Computed values

Crystal	Space group	Theory	Result
cubic NaCd2	Fd-3m	DFT (PBE)	conventional cell volume 611.5 Å³; number of atoms in the cell 24
monoclinic Sc6Se2Te7	C2/m	PET-OMat-S+D3(BJ) (machine-learned potential)	cell volume V 830.5 Å³; number of formula units Z 2
tetragonal Ti4O5	I4/m	MACE-MPA-0 (machine-learned potential)	cell volume V 185.1 Å³; number of atoms in the cell 18; volume per atom 10.28 Å³
CaSnO3	R-3	hybrid DFT (HSE06)	unit-cell volume (hexagonal axes) 400.5 Å³; number of formula units Z 6; volume per atom 13.35 Å³
Cr3As	Pm-3n	DFT (r2SCAN)	unit cell volume 105.0 Å³; number of formula units Z 2
triclinic BaAs2Te2Se6	P-1	PET-OMat-S (machine-learned potential)	unit cell volume (11 atoms) 366.3 Å³
tetragonal GeWO5	I4mm	MACE-MPA-0 (machine-learned potential)	unit cell volume 233.9 Å³; number of formula units Z 2
orthorhombic La3Bi2Te	Immm	DFT (PBEsol)	cell volume V (Z = 2) 412.8 Å³; volume per atom 34.40 Å³
PtTi5O12	P21212	DFT (r2SCAN)	unit cell volume (36 atoms) 371.9 Å³
tetragonal Zr2Zn2Al	I4/mmm	DFT (r2SCAN)	unit cell volume 177.3 Å³; number of atoms in the cell 10
clinopyroxene LiCrGe2O6	P2_1/c	r²SCAN+U	unit cell volume (40 atoms) 434.0 Å³
orthorhombic CZGeSe	Fmm2	PET-OMat-S (machine-learned potential)	unit cell volume (32 atoms) 721.4 Å³
trigonal copper aluminium disulphide	P-3m1	r²SCAN+rVV10	unit-cell volume 150.1 Å³; number of formula units Z 2
cubic Li2CdGe	Fm-3m	DFT (r2SCAN)	unit cell volume 261.7 Å³; number of formula units Z 4
TiV2C	Cmcm	r²SCAN+SOC	cell volume 183.2 Å³; number of formula units Z 4; volume per atom 11.45 Å³
cubic HfZrOsCo	F-43m	DFT (r2SCAN)	unit cell volume (Z = 4) 270.5 Å³
hexagonal Pd3Fe	P6_3/mmc	DFT (r2SCAN)	unit cell volume 115.4 Å³; number of formula units Z 2
Sn2GeSi	R3m	PET-MAD-S 1.6 (machine-learned potential)	cell volume (hexagonal axes) 338.1 Å³; number of formula units Z 3; volume per atom 28.18 Å³
rhombohedral Y2Ga2Se	R-3m	DFT (r2SCAN)	cell volume (hexagonal axes) 334.5 Å³; number of formula units Z 3; volume per atom 22.30 Å³
IrCoAgAl	F-43m	WC	unit cell volume 220.4 Å³; number of formula units Z 4
defect chalcopyrite mercury selenogallate	I-4	PBE+D3	volume of the unit cell (Z = 2) 357.4 Å³
AuTlI4	P21/c	rev-vdW-DF2	unit cell volume 483.8 Å³; number of formula units Z 2
orthorhombic Lu2Au2Al	Immm	DFT (r2SCAN)	conventional cell volume (Z = 2) 212.5 Å³; volume per atom 21.25 Å³
Co4PtRh3	R3m	DFT (r2SCAN)	volume of the unit cell (hexagonal axes, Z = 3) 307.1 Å³; volume per atom 12.80 Å³